Computed values

Within HSE06, Gd1 O6 Pb2 Sb1 (C2/m) is found to have a computed minimum direct band gap of 3.44 eV and a computed fundamental gap including spin–orbit effects of 2.97 eV.

Within r²SCAN, intermetallic Mg₄Pt₅Ga (P4/mmm) is found to have a shortest Pt–Ga bond length of 2.63 Å and a shortest Mg–Pt bond length of 2.73 Å.